- Pd2CuAu6 [C2/m]: DFT (r2SCAN) volume of the conventional unit cell (18 atoms) 296.5 Å³
- 2H-CaGe₂: DFT-LDA volume of the conventional unit cell 133.9 Å³, number of atoms in the cell 6
- Ca₂MnNi₄Ge₃ [P4̄m2]: DFT (r2SCAN) volume of the conventional unit cell 161.2 Å³, number of formula units Z 1, volume per atom 16.12 Å³
- Ni₃Si [Fm3̄m]: DFT (PBEsol) volume of the conventional unit cell 167.3 Å³, number of atoms in the cell 16
- Ca2ScRuO6 [Fm-3m]: DFT (PBEsol) (remark: not the ground state; doubtful) volume of the conventional unit cell 483.1 Å³, number of atoms in the cell 40, volume per atom 12.08 Å³
- AuTeI [P2₁/c]: DFT (r2SCAN) volume of the conventional unit cell (12 atoms) 421.2 Å³, volume per atom 35.10 Å³
- RuCo₂NiPtAl₅ [Amm2]: DFT (r2SCAN) volume of the conventional unit cell 249.1 Å³, number of atoms in the cell 20
- CaNiAg [Imma]: MACE-MPA-0 (machine-learned potential) volume of the conventional unit cell (Z = 4) 228.0 Å³
- PtNiSi [F-43m]: SevenNet-l3i5 (machine-learned potential) volume of the conventional unit cell 169.6 Å³, number of atoms in the cell 12, volume per atom 14.14 Å³
- SiSe [Pnma]: r²SCAN+D4 volume of the conventional unit cell 175.7 Å³, number of formula units Z 4
- LaCuZn₂ [Cmcm]: DFT (PBE) volume of the conventional unit cell 311.8 Å³, number of formula units Z 4
- LiBiS₂ [R3̄m]: DFT (PBE) volume of the conventional unit cell (hexagonal axes) 261.2 Å³, number of formula units Z 3
- ZnS [P6₃/mmc]: DFT (PBEsol) volume of the conventional unit cell (Z = 2) 76.79 Å³
- CsNaGe₂F₆ [Pm]: PET-MAD-S 1.6 (machine-learned potential) volume of the conventional unit cell 235.2 Å³, number of atoms in the cell 10
- HfTiSi₄ [Amm2]: PET-OMat-S (machine-learned potential) volume of the conventional unit cell 184.9 Å³, number of formula units Z 2, volume per atom 15.41 Å³
- Cs₂LiVI₆ [C2/m]: r²SCAN+U+rVV10 volume of the conventional unit cell (20 atoms) 769.4 Å³
- La₂CuInSe₄ [Cmcm]: r²SCAN+rVV10 volume of the conventional unit cell 898.9 Å³, number of formula units Z 4
- HfNbCN [P3m1]: DFT (PBE) volume of the conventional unit cell 47.57 Å³, number of atoms in the cell 4
- Si₂GeSn [P3m1]: GFN1-xTB (tight binding) volume of the conventional unit cell (4 atoms) 100.3 Å³, volume per atom 25.08 Å³
- BiCdO₂Cl [P2₁/m]: r²SCAN+rVV10 volume of the conventional unit cell 189.7 Å³, number of formula units Z 2, volume per atom 18.97 Å³
- LaPdBi [P6₃mc]: r²SCAN+rVV10 volume of the conventional unit cell (Z = 2) 155.9 Å³, volume per atom 25.98 Å³
- LuInW2O8 [P-3m1]: DFT (r2SCAN) volume of the conventional unit cell 226.9 Å³, number of formula units Z 1, volume per atom 18.91 Å³
- Ga3Al2Bi4Sb [P1]: DFT (r2SCAN) volume of the conventional unit cell (10 atoms) 315.0 Å³, volume per atom 31.50 Å³
- Mn2V3W(PO4)6 [P1]: r²SCAN+U volume of the conventional unit cell (Z = 1) 449.6 Å³, volume per atom 12.49 Å³
- Hf₆Zn₄InPb [I4/mmm]: hybrid DFT (HSE06) volume of the conventional unit cell (24 atoms) 469.2 Å³
- CaMg₅Ge₂O₂ [Imm2]: hybrid DFT (HSE06) volume of the conventional unit cell (Z = 2) 318.5 Å³, volume per atom 15.93 Å³
- AgCd₂AlSe₄ [Cm]: PBEsol+D3 volume of the conventional unit cell (Z = 2) 395.3 Å³
- YSc₂AlN₄ [I4̄m2]: DFT (PBEsol) volume of the conventional unit cell 183.8 Å³, number of formula units Z 2
- SnGe2As3 [Cm]: MACE-MPA-0+D3(BJ) (machine-learned potential) volume of the conventional unit cell (Z = 4) 594.3 Å³
- NiIrGe₂ [Pmc2₁]: DFT (r2SCAN) volume of the conventional unit cell (Z = 2) 115.8 Å³
- MnFe₃ [Pmm2]: DFT (PBEsol) volume of the conventional unit cell (Z = 1) 39.66 Å³
- PdAl₄Si [R3̄m]: DFT (r2SCAN) volume of the conventional unit cell (hexagonal axes) 314.5 Å³, number of atoms in the cell 18